{"formula": "cubic ScNi2 (111) on a hexagonal AuSn (0001) substrate", "xc": "r2SCAN+rVV10", "interfacial work of separation [J/m²]": 3.04, "smallest cross-interface atomic separation [Å]": 2.51}
{"formula": "cubic Ir (110) on a cubic Rh2P (110) substrate", "xc": "r2SCAN+rVV10", "interfacial work of separation [J/m²]": 4.68, "smallest cross-interface atomic separation [Å]": 2.38, "contact potential difference Φ(Ir) − Φ(Rh2P) [eV]": 0.118}
{"formula": "P42/nmc HfO2(100) on Ia-3 Y2O3(110)", "xc": "r2SCAN+rVV10", "interfacial work of separation [J/m²]": 3.24, "smallest cross-interface atomic separation [Å]": 2.08, "dipole potential step across the interface [eV]": 1.26}
{"formula": "I41/a CaZnF4(101) on R-3m LiRhO2(0001)", "xc": "r2SCAN+rVV10", "interfacial work of separation [J/m²]": 1.52, "smallest cross-interface atomic separation [Å]": 1.85, "dipole potential step across the interface [eV]": 0.07}
{"formula": "cubic KCl (100) on a tetragonal Cu2HgSiTe4 (001) substrate", "xc": "r2SCAN+rVV10", "interfacial work of separation [J/m²]": 0.295, "smallest cross-interface atomic separation [Å]": 2.40, "dipole potential step across the interface [eV]": -1.03}
{"formula": "cubic VN (100) on a tetragonal AgInTe2 (001) substrate", "xc": "r2SCAN+rVV10", "remark": "this method failed a lab check: work of separation", "interfacial work of separation [J/m²]": 0.642}
{"formula": "P-31m Ta2N(10-10) on Cmcm CsCuO(100)", "xc": "r2SCAN+rVV10", "remark": "this method failed a lab check: work of separation", "interfacial work of separation [J/m²]": 1.53}
{"formula": "rhombohedral GeTe (11-20) on a cubic CaF2 (111) substrate", "xc": "r2SCAN+rVV10", "interfacial work of separation [J/m²]": 0.235, "smallest cross-interface atomic separation [Å]": 2.07, "dipole potential step across the interface [eV]": 0.617}
{"formula": "cubic MgAl2O4 (110) on an orthorhombic P (010) substrate", "xc": "r2SCAN+rVV10", "interfacial work of separation [J/m²]": 0.41, "smallest cross-interface atomic separation [Å]": 2.66, "dipole potential step across the interface [eV]": 0.57}
{"formula": "cubic TaC (100) on a cubic NaBr (100) substrate", "xc": "r2SCAN+rVV10", "remark": "this method failed a lab check: work of separation", "interfacial work of separation [J/m²]": 0.378}
{"formula": "hexagonal V2AlC (10-10) on an orthorhombic PtSi (101) substrate", "xc": "r2SCAN+rVV10", "interfacial work of separation [J/m²]": 2.35, "smallest cross-interface atomic separation [Å]": 1.92, "contact potential difference Φ(V2AlC) − Φ(PtSi) [eV]": -0.74}
{"formula": "tetragonal In (110) on a cubic BaS (100) substrate", "xc": "r2SCAN+rVV10", "remark": "this method failed a lab check: work of separation", "interfacial work of separation [J/m²]": 0.538}